[vdW-DF3-opt2] CuCd(SeO3)2 (P2_1/c): Cu spin magnetic moment m_s = 0.58 μ_B